## amorphous Sb25Si20Te55
r2SCAN+D3 results
remark: a learned potential made the glass
formation energy E_f: 0.019 eV per atom